Computed values

tetragonal SnHgCu₂Te₄ in I4̄2m; PET-OMat-S (machine-learned potential); unit cell volume 498.4 Å³; number of formula units Z 2
monoclinic MgTi$_2$S$_2$Se$_2$ in C2/m; SevenNet-0 (machine-learned potential); volume of the conventional unit cell 269.5 Å³; number of formula units Z 2
orthorhombic Mg$_5$In in Amm2; r2SCAN; unit cell volume (12 atoms) 271.2 Å³
ZrTa2CN2 in I4mm; PBEsol; unit cell volume (Z = 2) 132.9 Å³
B1-molybdenum mononitride; PBEsol; volume of the unit cell (Z = 4) 79.19 Å³
tetragonal Ta$_2$AgGa$_5$ in P4/mmm; r2SCAN; unit-cell volume 129.7 Å³; number of formula units Z 1
rhombohedral Pt$_2$AuSn$_4$ in R$\bar{3}$m; PET-OMat-S (machine-learned potential); unit-cell volume (hexagonal axes) 479.9 Å³; number of formula units Z 3
TiCuZn in P4mm; r2SCAN+rVV10; cell volume V 82.80 Å³; number of atoms in the cell 6
triclinic C$_8$H$_8$N$_8$O$_7$ in P$\bar{1}$; r2SCAN+rVV10; cell volume 599.5 Å³; number of atoms in the cell 62
cubic Cu$_3$InC in Pm$\bar{3}$m; r2SCAN; unit cell volume 64.25 Å³; number of atoms in the cell 5
orthorhombic Au$_5$CuSn$_2$ in Pmm2; PBEsol; unit cell volume (8 atoms) 144.4 Å³; volume per atom 18.05 Å³
rhombohedral Yb$_2$CoIr$_3$ in R$\bar{3}$m; r2SCAN; unit cell volume (hexagonal axes, Z = 3) 304.2 Å³
trigonal Cs$_3$Rb$_3$Bi$_2$ in P3m1; PET-OMAD-S (machine-learned potential); cell volume V 420.2 Å³; number of atoms in the cell 8
In5AsSb4 in P4/mmm; PBE; volume of the conventional unit cell 274.1 Å³; number of formula units Z 1
tetragonal Ti$_2$Nb$_2$CN$_3$ in P4/mmm; r2SCAN+D3(BJ); volume of the conventional unit cell 81.46 Å³; number of atoms in the cell 8
tetragonal Ta$_4$VMn$_5$ in P4/mmm; PET-OMat-S (machine-learned potential); unit cell volume (10 atoms) 139.0 Å³